First-principles data

DFT (r2SCAN) gives Sr2Au4Ga3Sn (P-4m2) a reflectance (450 nm) of 63 %, a reflectance (550 nm) of 68 %, a reflectance (633 nm) of 68 % and a reflectance (650 nm) of 68 %.
DFT (r2SCAN) predicts that CaTiNbIr$_{2}$ (I$\bar{4}$m2, No. 119) has a reflectance (450 nm) of 41 %, a reflectance (550 nm) of 42 %, a reflectance (633 nm) of 42 % and a reflectance (650 nm) of 43 %.
DFT (r2SCAN) predicts that Hf$_{4}$N (Pm$\bar{3}$m, No. 221) has a reflectance (450 nm) of 46 %, a reflectance (550 nm) of 47 %, a reflectance (633 nm) of 54 % and a reflectance (650 nm) of 54 %.
DFT (r2SCAN) gives Ag$_{8}$P (I4/mmm, No. 139) a reflectance (450 nm) of 63 %, a reflectance (550 nm) of 66 %, a reflectance (633 nm) of 71 % and a reflectance (650 nm) of 72 %.